Computed values

At the PBE+D3(BJ) level, AgGaTe2 (silver gallium ditelluride) (Aem2) shows a unit cell volume (32 atoms) of 985.4 Å³. According to PBEsol, Cs2SiF6 (Fm-3m) has a unit-cell volume of 687.2 Å³, a number of atoms in the cell of 36 and a volume per atom of 19.09 Å³. According to r2SCAN+rVV10, NiHfS3 (R3c) has a cell volume (hexagonal axes) of 558.9 Å³, a number of atoms in the cell of 30 and a volume per atom of 18.63 Å³. According to r²SCAN, Mo2CuCo (P3m1) has a unit cell volume (4 atoms) of 55.19 Å³. At the HSE06 level, ordered PbS0.8Se0.2 (R-3m) shows a cell volume V (hexagonal axes) of 813.5 Å³ and a number of atoms in the cell of 30. According to LDA, Na2BiInTe4 (P2/m) has a unit-cell volume of 240.0 Å³ and a number of formula units Z of 1. According to HSE06+D3, Cs3Mg2ZnAs3 (Pmmn) has a volume of the unit cell of 498.2 Å³ and a number of formula units Z of 2. At the r²SCAN level, BaSr2TeO6 (P21/c) shows a volume of the conventional unit cell of 599.2 Å³ and a number of formula units Z of 4.